Simulation summary

Q: What does r2SCAN+U give for BiNiPaO6 [P312]?
A: The electric field gradient (EFG) V_zz at bismuth nuclei is 6.59 ×10²¹ V/m², the η of the EFG at Bi is 0.00, the unsigned quadrupole coupling constant (QCC) of Bi is 67.3 MHz, the highest nuclear quadrupole resonance frequency of bismuth is 11.2 MHz, the electric field gradient (EFG) V_zz at nickel nuclei is 0.172 ×10²¹ V/m² and the η of the EFG at Ni is 0.01.

Task: estimate the r²SCAN result for YCu3Al2 [P6/mmm].
Answer: electric field gradient (EFG) V_zz at yttrium nuclei 2.89 ×10²¹ V/m², η of the EFG at Y 0.00, electric field gradient (EFG) V_zz at copper nuclei 1.42 ×10²¹ V/m², η of the EFG at Cu 0.25, unsigned quadrupole coupling constant (QCC) of Cu 7.58 MHz and highest nuclear quadrupole resonance frequency of copper 3.83 MHz

Q: What does r2SCAN+rVV10 give for Sc3Te2Se2 [C2/m]?
A: The electric field gradient (EFG) V_zz at tellurium nuclei is -5.09 ×10²¹ V/m², the η of the EFG at Te is 0.16, the electric field gradient (EFG) V_zz at selenium nuclei is 0.94 ×10²¹ V/m² and the η of the EFG at Se is 0.98.

Task: estimate the r2SCAN+rVV10 result for Rb2TlInSe4 [I-4].
Answer: electric field gradient (EFG) V_zz at thallium nuclei 21.2 ×10²¹ V/m², η of the EFG at Tl 0.00, electric field gradient (EFG) V_zz at indium nuclei 10.8 ×10²¹ V/m², η of the EFG at In 0.00, unsigned quadrupole coupling constant (QCC) of In 201 MHz and highest nuclear quadrupole resonance frequency of indium 33.5 MHz

Task: estimate the r2SCAN+U result for BiCoRhO6 [P312].
Answer: electric field gradient (EFG) V_zz at bismuth nuclei -10.2 ×10²¹ V/m², η of the EFG at Bi 0.00, unsigned quadrupole coupling constant (QCC) of Bi 104 MHz, highest nuclear quadrupole resonance frequency of bismuth 17.3 MHz, electric field gradient (EFG) V_zz at cobalt nuclei 0.12 ×10²¹ V/m² and η of the EFG at Co 0.00

Q: What does r²SCAN give for LuNiSn [Pnma]?
A: The electric field gradient (EFG) V_zz at lutetium nuclei is -3.87 ×10²¹ V/m², the η of the EFG at Lu is 0.37, the unsigned quadrupole coupling constant (QCC) of Lu is 327 MHz, the highest nuclear quadrupole resonance frequency of lutetium is 69.1 MHz, the electric field gradient (EFG) V_zz at nickel nuclei is 1.95 ×10²¹ V/m² and the η of the EFG at Ni is 0.88.

Task: estimate the r²SCAN result for Mg6RhIr [Pmm2].
Answer: electric field gradient (EFG) V_zz at rhodium nuclei 1.46 ×10²¹ V/m²

Task: estimate the r2SCAN+rVV10 result for K5GaI6 [C2/m].
Answer: electric field gradient (EFG) V_zz at gallium nuclei -0.087 ×10²¹ V/m², η of the EFG at Ga 0.26, unsigned quadrupole coupling constant (QCC) of Ga 0.360 MHz and highest nuclear quadrupole resonance frequency of gallium 0.182 MHz